Computed values

In8PAs3Sb4 (Pmm2) by PBEsol → bulk elastic modulus 50 GPa
CuTa3 (Cmmm) by r2SCAN → mean Bader atomic volume of tantalum 17.1 Å^3, mean Bader atomic volume of copper 14.8 Å^3
BaSrGeO4 (P212121) by r2SCAN → cell volume per atom 16 Å^3/atom
SnTeS4 (C2/m) by HSE06 → theoretical bandgap energy 1.1 eV
Al3Au3Sr (P21/m) by r2SCAN → unscreened Drude plasma energy 4.66 eV, lowest principal unscreened plasma frequency 2.84 eV, lowest plasmon energy 10.56 eV, plasmonic quality factor −ε1/ε2 at 633 nm 0.66, percentage of solar radiation absorbed by an opaque slab 33 %, visible light transmission (VLT) through a 10 nm film 35 %
CoIn (Pm-3m) by HISS → theoretical bandgap energy 0.0 eV
CrOCl, ultrathin sheet by HSE06 → theoretical bandgap energy 3.4 eV
Pt2B(0001) with a NiTe2(0001) overlayer by r2SCAN+rVV10 → interfacial work of separation 2.10 J/m^2, shortest interatomic distance across the interface 2.59 Å, work function difference (NiTe2 minus Pt2B) -0.741 eV